First-principles data

Compound	Space group	Functional	Remark	Bulk over shear modulus	Longitudinal sound speed [km/s]	Transverse sound speed [km/s]	Mean sound speed [km/s]	Debye temperature [K]	Minimum lattice thermal conductivity [W/(m K)]
Au2Pd7Sr3	R-3m	r2SCAN meta-GGA	metallic, and in good metals electrons carry most of the heat	2.73	3.93	1.95	2.19	240	0.59
ZrNiIr	P63/mmc	r2SCAN meta-GGA	metallic, and in good metals electrons carry most of the heat	3.12	5.00	2.37	2.66	322	0.89
Fe6Mn6Zr	Cm	r2SCAN meta-GGA	metallic, and in good metals electrons carry most of the heat	1.46	5.54	3.32	3.67	457	1.2
CsF6PuRb2	P21/c	r2SCAN meta-GGA	-	2.87	2.76	1.34	1.51	158	0.37
FeGeMn	P-3m1	r2SCAN meta-GGA	metallic, and in good metals electrons carry most of the heat	1.71	4.70	2.69	2.99	378	1.0
AgS8Sc5	F-43m	r2SCAN meta-GGA	-	3.26	5.82	2.71	3.06	324	0.80
Sr8AgZn2	C2/m	r2SCAN meta-GGA	metallic, and in good metals electrons carry most of the heat	1.99	2.84	1.56	1.73	151	0.28
YVO4	P4/nbm	r2SCAN meta-GGA	-	2.40	7.01	3.63	4.06	533	1.5
Ag4Ba2GaZn3	P-4m2	r2SCAN meta-GGA	metallic, and in good metals electrons carry most of the heat	5.44	3.06	1.17	1.33	139	0.37
As2Ba2Fe	Ibam	r2SCAN+rVV10	-	2.04	3.63	1.97	2.20	212	0.44
BaIn2SnZn	Imm2	r2SCAN meta-GGA	metallic, and in good metals electrons carry most of the heat	2.01	3.36	1.84	2.05	202	0.43
Al11RhY	C2/m	r2SCAN meta-GGA	metallic, and in good metals electrons carry most of the heat	2.32	6.47	3.38	3.79	441	1.1
BaInPd	P213	r2SCAN meta-GGA	metallic, and in good metals electrons carry most of the heat	5.60	2.81	1.07	1.21	114	0.28
Ag4Au2Ba3	C2/m	r2SCAN meta-GGA	metallic, and in good metals electrons carry most of the heat	2.41	2.88	1.49	1.67	161	0.34
Al13Pd2	P-1	r2SCAN meta-GGA	metallic, and in good metals electrons carry most of the heat	2.22	6.51	3.45	3.86	461	1.2
Ir5Nb4Ti	P4/mmm	r2SCAN meta-GGA	metallic, and in good metals electrons carry most of the heat	2.50	5.31	2.72	3.04	362	0.96
AlPt4Y	Cmmm	r2SCAN meta-GGA	metallic, and in good metals electrons carry most of the heat	2.93	4.37	2.12	2.38	273	0.71
As3Ca6P	P21/c	r2SCAN+rVV10	-	2.81	4.68	2.30	2.58	251	0.55
YZn3Zr	Cmcm	r2SCAN meta-GGA	metallic, and in good metals electrons carry most of the heat	1.83	4.88	2.74	3.05	338	0.80
Pt9Sc2V	P4/mmm	r2SCAN meta-GGA	metallic, and in good metals electrons carry most of the heat	2.23	4.65	2.46	2.75	329	0.86
CoNiPt4	P4/mmm	r2SCAN meta-GGA	metallic, and in good metals electrons carry most of the heat	2.48	4.57	2.34	2.62	324	0.89
BiIrO6Sr2	R-3	r2SCAN meta-GGA	-	3.38	4.87	2.24	2.53	310	0.88
AlMn2Pt9	P4/mmm	r2SCAN meta-GGA	metallic, and in good metals electrons carry most of the heat	2.62	4.47	2.25	2.52	305	0.83
C9H8N2O6	P-1	r2SCAN+rVV10	-	2.06	4.03	2.19	2.44	345	1.1
Mn2Pd9In	P4/mmm	r2SCAN meta-GGA	metallic, and in good metals electrons carry most of the heat	3.15	4.62	2.18	2.46	295	0.81
C9H14O3	P-1	r2SCAN+rVV10	-	2.45	3.97	2.04	2.29	333	1.1
Br4FeLi2	Cmmm	r2SCAN+U	-	1.63	3.23	1.88	2.08	217	0.47
Au2Ti3	I4/mmm	r2SCAN meta-GGA	metallic, and in good metals electrons carry most of the heat	2.58	4.52	2.29	2.57	296	0.76
BaCuFeLuO5	P4mm	r2SCAN+U	-	1.91	5.25	2.92	3.25	414	1.1
Ga4Rh4Sr3	I-43m	r2SCAN meta-GGA	metallic, and in good metals electrons carry most of the heat	2.50	4.54	2.32	2.60	280	0.67
Ca2MnRh2	Immm	r2SCAN meta-GGA	metallic, and in good metals electrons carry most of the heat	2.41	4.70	2.43	2.72	295	0.71
Cr2MgS8V2	Imm2	r2SCAN meta-GGA	-	2.47	5.56	2.85	3.19	358	0.89